{"compound": "intermetallic Pt₆FeIr", "space_group": "P-3m1, #164", "method": "BEEF-vdW", "remark": "doubtful: it includes the strain energy of another functional's geometry", "heat of formation [eV/atom]": 0.00}
{"compound": "rubidium lithium cadmium telluride RbLiCdTe₂", "space_group": "I-4m2, #119", "method": "r2SCAN+rVV10", "ΔE_hull [meV per atom]": 0.0, "E_coh [eV/atom]": 2.78, "density ρ [g/cm3]": 4.81, "ΔH_f (incl. SOC) [eV/atom]": -1.018}